First-principles data

Calculations on fct CoPt with MS2 yield a volume of the conventional unit cell of 26.67 Å³ and a number of formula units Z of 1.

Calculations on GaAl3PAs3 [Amm2, no. 38] with PET-OMat-S (machine-learned potential) yield a cell volume of 366.4 Å³ and a number of formula units Z of 2.

With vdW-DF, we obtain for BaSr3O8 [Fmmm] a conventional cell volume (48 atoms) of 811.4 Å³ and a volume per atom of 16.90 Å³.

Calculations on CuSnO3 [R-3, no. 148] with MACE-MPA-0 (machine-learned potential) yield a volume of the conventional unit cell (hexagonal axes, 30 atoms) of 351.3 Å³.

Calculations on ZnHF [Pmn21] with r²SCAN yield a unit cell volume of 59.60 Å³ and a number of atoms in the cell of 6.

Calculations on Sr3ZnIrO6 [R-3c, no. 167] with PBEsol yield a unit cell volume (hexagonal axes, Z = 6) of 887.1 Å³.

Calculations on triclinic La2W2O9 with PBEsol yield a unit cell volume of 345.9 Å³ and a number of atoms in the cell of 26.

Calculations on ordered Sn0.25Ge0.75 [P3m1, no. 156] with LDA yield a unit cell volume of 98.11 Å³, a number of atoms in the cell of 4 and a volume per atom of 24.53 Å³.

Calculations on WFeCo3Cu3 [P-4m2, no. 115] with PBEsol yield a cell volume V (Z = 1) of 90.71 Å³.

Calculations on Lu6MnTl2 [P-62m, no. 189] with r²SCAN yield a volume of the conventional unit cell (Z = 1) of 234.2 Å³.

Calculations on ordered Sc2Si1.5Ge0.5O7 [R-3m, no. 166] with MACE-MPA-0 (machine-learned potential) yield a unit cell volume (hexagonal axes) of 635.3 Å³, a number of atoms in the cell of 66 and a volume per atom of 9.625 Å³.

Calculations on C6H20Cl4N4 [C2/m, no. 12] with r2SCAN+rVV10 yield a cell volume (Z = 2) of 613.4 Å³.

With PET-OMAD-S (machine-learned potential), we obtain for Ti3C2N [Immm, no. 71] a unit cell volume of 116.0 Å³, a number of formula units Z of 2 and a volume per atom of 9.665 Å³.

Calculations on Nb [Im-3m, no. 229] with PBEsol yield a cell volume V (2 atoms) of 35.42 Å³.

With r²SCAN, we obtain for V3Ni9Cu4 [P2_1/m, no. 11] a unit cell volume (32 atoms) of 352.3 Å³ and a volume per atom of 11.01 Å³.

Calculations on Ba2NbO4 [I4/mmm, no. 139] with LDA yield a cell volume of 215.6 Å³, a number of atoms in the cell of 14 and a volume per atom of 15.40 Å³.

Calculations on NiMnO3 [R3c, no. 161] with r2SCAN+U yield a cell volume (hexagonal axes, Z = 6) of 281.7 Å³.

Calculations on TiZr2SiO8 [C2/m] with optB88-vdW yield a cell volume (Z = 2) of 268.2 Å³ and a volume per atom of 11.18 Å³.

Calculations on Sc2FeSnC [P4/mmm, no. 123] with r²SCAN yield a conventional cell volume of 82.60 Å³ and a number of atoms in the cell of 5.

With PBE, we obtain for HfTiC2 [Pmmn, no. 59] a unit cell volume of 91.06 Å³ and a number of formula units Z of 2.

With PBEsol, we obtain for MgIn2SnAs4 [P1, no. 1] a cell volume (Z = 2) of 446.6 Å³.

Calculations on LuAl2Ga6 [P6/mmm, no. 191] with PBEsol yield a volume of the conventional unit cell (Z = 1) of 158.6 Å³ and a volume per atom of 17.62 Å³.

Calculations on NaLiCa2Tl2Sn2 [P-4m2, no. 115] with HSE06 yield a conventional cell volume of 215.2 Å³ and a number of formula units Z of 1.

With PBEsol, we obtain for Cd5ZnTe6 [R3, no. 146] a unit cell volume (hexagonal axes, 36 atoms) of 1191 Å³.